* BaBr₂F₈ (I-4): DFT (r2SCAN) isochoric specific heat at 298 K 0.537 J/(g K)
* Al₂Zr (P6/mmm): AM05 density of states within about 0.2 eV of the Fermi level 0.401 states/eV per atom, mean Fermi velocity 6.175 10⁵ m/s
* VNb₂TaN₄(11-20) surface (P3m1), d_slab = 5.8 Å: DFT (PBEsol) mean distance to the nearest neighbour 2.043 Å, distance between the film's outermost nuclei 4.246 Å, shortest distance between two atoms 1.904 Å
* La2Mg16Zn (R3m): DFT (r2SCAN) states at the Fermi level 0.40 per eV per atom
* Cr₄GaNaS₈ (F-43m): DFT (r2SCAN) energy above hull 25 meV/atom, cohesive energy 4.01 eV/atom, density 3.50 g/cm³
* Hf6NbIn5 (Cmmm): DFT (r2SCAN) nearest neighbours (Hf–Nb) 2.99 Å, nearest neighbours (Hf–In) 3.00 Å
* C₁₂H₂AgCl₂N₄ (P2/c): r²SCAN+rVV10 elastic constant (C44) 6.0 GPa, elastic constant (C55) 10.2 GPa, elastic constant (C66) 10.4 GPa, elastic constant (C15) -0.2 GPa, elastic constant (C25) -0.8 GPa, elastic constant (C35) 5.0 GPa
* cubic CdS (F-43m), electrons in the conduction band: PBEsol on HSE06 bands density of states mass of all valleys at 300 K 0.17 m_e, effective density of states at 300 K 0.18 ×10¹⁹ per cm³, modelled Seebeck coefficient at 1e18 per cm3 at 300 K -230 μV/K, modelled highest power factor at 300 K 4.0 μW/(cm K²), electronic permittivity 5.30, static permittivity 9.2